Calculated properties

r2SCAN gives monoclinic Ba2SrWO6 (P2_1/c, monoclinic) a magnetic moment per formula unit of 0.00 μB.

r2SCAN predicts that rhombohedral NaYSe2 (R-3m, rhombohedral) has a magnetic moment per formula unit of 0.00 μB.

r2SCAN gives monoclinic SrMnN2 (P2_1, monoclinic) (remark: the magnetic order is undecided) a magnetic moment per formula unit of 0.00 μB.

PBE predicts that orthorhombic CoCu3 (Cmmm, orthorhombic) (remark: another spin order may be lower) has a magnetic moment per formula unit of 1.28 μB.

r2SCAN+rVV10 predicts that hexagonal SnTaSe2 (P-6m2, hexagonal) has a magnetic moment per formula unit of 0.00 μB.

r2SCAN gives tetragonal Rb2LiCaF6 (P4/mmm, tetragonal) a magnetic moment per formula unit of 1.0 μB.

PBEsol predicts that orthorhombic neodymium cuprate (Nd2CuO4) (Fmmm, orthorhombic) has a magnetic moment per formula unit of 0.00 μB.

LDA gives B2 CoFe (Pm-3m, cubic) a magnetic moment per formula unit of 4.40 μB.

r2SCAN+rVV10 gives cubic Rb3TaS4 (I-43m, cubic) a magnetic moment per formula unit of 0.00 μB.

LDA predicts that tetragonal ScVCu2 (P4/mmm, tetragonal) (remark: another spin order may be lower) has a magnetic moment per formula unit of 1.60 μB.

r2SCAN gives CrCo2Rh9 (P4/mmm) a magnetic moment per formula unit of 5.08 μB.

r2SCAN predicts that orthorhombic TaWCo4B2 (Amm2, orthorhombic) has a magnetic moment per formula unit of 0.00 μB.

PBEsol predicts that monoclinic CsAgF5 (P2_1, monoclinic) has a magnetic moment per formula unit of 0.00 μB.

r2SCAN gives tetragonal SrCa2Fe2O5Cl2 (I4/mmm, tetragonal) a magnetic moment per formula unit of 0.00 μB.

AM05 predicts that rhombohedral BaOsF6 (R-3, rhombohedral) has a magnetic moment per formula unit of 2.0 μB.

r2SCAN+rVV10 predicts that BaCrF6 (R-3m) has a magnetic moment per formula unit of 2.0 μB.

AM05 predicts that tetragonal GdRh2Si2 (I4/mmm, tetragonal) (remark: in its own antiferromagnetic order) has a magnetic moment per formula unit of 0.00 μB.

PBE+U predicts that monoclinic Na4Co3O6 (Cm, monoclinic) (remark: another spin order may be lower) has a magnetic moment per formula unit of 6.99 μB.

r2SCAN+U gives orthorhombic FePdF5 (C222_1, orthorhombic) a magnetic moment per formula unit of 0.00 μB.

r2SCAN predicts that orthorhombic Pt5Cd2AlSi7 (Cmm2, orthorhombic) has a magnetic moment per formula unit of 0.00 μB.

r2SCAN+rVV10 predicts that trigonal BaCd2P2 (P-3m1, trigonal) has a magnetic moment per formula unit of 0.00 μB.

r2SCAN+U predicts that tetragonal Mg14NiFeO16 (P4/mmm, tetragonal) has a magnetic moment per formula unit of 0.00 μB.

LDA predicts that triclinic TiBrCl2 (P1, triclinic) (remark: another spin order may be lower) has a magnetic moment per formula unit of 0.98 μB.

r2SCAN gives monoclinic Al2SnO5 (C2/c, monoclinic) a magnetic moment per formula unit of 0.00 μB.

r2SCAN predicts that Li3SbO4 (I-43m) has a magnetic moment per formula unit of 0.00 μB.

r2SCAN predicts that trigonal Zn3Re4O17 (P-3m1, trigonal) has a magnetic moment per formula unit of 0.00 μB.

r2SCAN gives NaTh2Si6N11 (P4bm) a magnetic moment per formula unit of 0.00 μB.

r2SCAN+U predicts that TlMnP3O9 (Pnma) has a magnetic moment per formula unit of 0.00 μB.

r2SCAN gives PdPtZn2 (P4/mmm) a magnetic moment per formula unit of 0.00 μB.

HSE06 gives tetragonal MnNi (P4/mmm, tetragonal) a magnetic moment per formula unit of 5.0 μB.

PBEsol predicts that rhombohedral TlSb(BO3)2 (R-3, rhombohedral) has a magnetic moment per formula unit of 0.00 μB.

r2SCAN+rVV10 gives BaGe3 (P63/mmc) a magnetic moment per formula unit of 0.00 μB.